First-principles data

| Compound | Symmetry | Method | Remark | Result |
|---|---|---|---|---|
| Al4GaInN2P4 | Cm | r2SCAN-L | - | unit-cell volume (24 atoms) 418.7 Å³ |
| Zr2C | P-3m1 | DFT-r2SCAN | - | conventional cell volume (3 atoms) 52.37 Å³ |
| CoSc2Mg2 | I4/mmm | LAK | doubtful: it relaxed to a cell whose proportions differ from the given one's by over 8% | cell volume V 207.7 Å³; number of atoms in the cell 10 |
| NiPt4Fe5 | P4/mmm | EAM (force field) | - | volume of the conventional unit cell 124.6 Å³; number of atoms in the cell 10; volume per atom 12.46 Å³ |
| Ir2RuHf3 | Cmmm | DFT-r2SCAN | - | volume of the unit cell 413.5 Å³; number of formula units Z 4; volume per atom 17.23 Å³ |
| Pb3CdRh2 | Fmm2 | SevenNet-0 (machine-learned potential) | - | unit cell volume (24 atoms) 532.5 Å³ |
| SnInPd | P4_2/mmc | HISS | - | cell volume V (6 atoms) 131.4 Å³ |
| AlB5P6 | Amm2 | PBE+D3(BJ) | - | cell volume 392.3 Å³; number of atoms in the cell 24; volume per atom 16.34 Å³ |
| Tl2O | R-3m | MS2 | - | cell volume V (hexagonal axes) 402.5 Å³; number of formula units Z 6 |
| RbNaZnO2 | C2/c | DFT-r2SCAN | - | volume of the unit cell (20 atoms) 312.9 Å³ |
| hcp Ni | - | DFT (LDA) | - | unit cell volume 20.14 Å³; number of atoms in the cell 2 |
| CoSbSe2S | Pnma | r2SCAN+rVV10 | - | unit cell volume 411.4 Å³; number of formula units Z 4 |
| SrSe2 | C2/c | DFT-PBEsol | - | cell volume 336.3 Å³; number of formula units Z 4 |
| TaV2Ga | P4/mmm | DFT-HSE06 | - | volume of the unit cell (4 atoms) 58.58 Å³ |
| MoTeSe | Pnma | rev-vdW-DF2 | - | unit cell volume (Z = 4) 279.1 Å³; volume per atom 23.26 Å³ |
| V3W3B8 | Pmm2 | DFT-r2SCAN | - | cell volume V 127.1 Å³; number of atoms in the cell 14 |
| CdAgCuSiSe2Te2 | P1 | DFT-PBEsol | - | unit cell volume 207.6 Å³; number of formula units Z 1; volume per atom 25.95 Å³ |
| SnMg3S4 | P4/mmm | DFT-HSE06 | - | conventional cell volume (8 atoms) 156.9 Å³; volume per atom 19.62 Å³ |
| Os7Zr4Ge6 | Im-3m | DFT-r2SCAN | - | unit cell volume 544.7 Å³; number of atoms in the cell 34 |
| K2HoIO6 | Fm-3m | DFT-PBE | - | cell volume 570.8 Å³; number of formula units Z 4 |
| InPdMg3 | C2/m | DFT-r2SCAN | - | volume of the unit cell 411.2 Å³; number of formula units Z 4; volume per atom 20.56 Å³ |
| Sn3In2Pd3 | R-3m | r2SCAN+rVV10+SOC | - | cell volume (hexagonal axes, 24 atoms) 483.7 Å³ |
| K2InVBr6 | P-1 | r2SCAN+U+rVV10 | - | volume of the unit cell 321.0 Å³; number of formula units Z 1 |
| MgCdHg2Te4 | I-42m | DFT (LDA) | - | conventional cell volume 537.9 Å³; number of atoms in the cell 16 |